First-principles data

Calculations on a Heᵢ center in Ti₃Ge [I-4, no. 82] with GGA-PBEsol yield an Eb of one added He atom of -1.54 eV, a relaxation volume of one He interstitial of 3.8 Å^3 and a change in total magnetic moment of the cell on adding one He atom of 0.00 μ_B.